Computed values

r²SCAN+U run on perovskite NdVO3 finished: conventional cell volume = 238.0 Å³, number of atoms in the cell = 20
vdW-DF-cx run on La2Ni4AlSi3 (space group P-4m2) finished: cell volume V = 162.2 Å³, number of atoms in the cell = 10, volume per atom = 16.22 Å³
DFT-r2SCAN run on Na2Pt2SnSi (space group P21) finished: unit-cell volume = 274.0 Å³, number of formula units Z = 2
mBEEF run on TiTa2Mo5 (space group I4/mmm) finished: volume of the unit cell (16 atoms) = 252.4 Å³